DFT results

1. PdRh₂Zn₃ (Cmmm, no. 65): r2SCAN elastic stiffness constant C11 300 GPa, elastic stiffness constant C12 99.2 GPa, elastic stiffness constant C13 155 GPa, elastic stiffness constant C22 300 GPa, elastic stiffness constant C23 153 GPa, elastic stiffness constant C33 241 GPa
2. CuGaMg₂S₄ (I4̄, no. 82): AFQMC on cohesion (with the RPA's size correction) auxiliary-field QMC cohesive energy E_coh 3.93 eV/atom, relative correlation contribution to the cohesive energy 35 %
3. Sr₃(BO₃)₂ (strontium orthoborate) (Pnnm, no. 58): r2SCAN Froehlich coupling parameter of the electron polaron 2.85, polaron binding energy for electrons 159 meV, e⁻ polaron eff. mass 0.96 m₀, Fröhlich α (holes) 6.83, effective longitudinal optical phonon frequency 54 meV
4. CdS₃Se₃Zn₅ (R3, no. 146), point defect V_Zn× (site 2 of 3), 24-atom supercell: TASK calculated max. energy gap near EF 2.748 eV, calculated E_LUMO − E_HOMO 0.000 eV
5. FNa₃Po (Pm3̄m, no. 221): r2SCAN conduction-band effective mass 0.21 m₀
6. Ge₃Ru₂ (010) (Pbcn, no. 60), terminated by 2 Ge over 2 Ru: r2SCAN vacuum work function 4.46 eV
7. zinc-blende ZnTe: PBEsol net spin moment 0.00 μB per atom
8. Au₂Ga₃Sc₃ (Cmcm, no. 63): r2SCAN ħω_p 3.17 eV, rms Fermi velocity ⟨v_F²⟩^(1/2) 3.96 ×10⁵ m/s, product of resistivity and mean free path 20.7 ×10⁻¹⁶ Ω m², ħω_p,min 2.54 eV, maximum Drude plasma frequency 4.00 eV, ρλ product along the best axis 13.1 ×10⁻¹⁶ Ω m²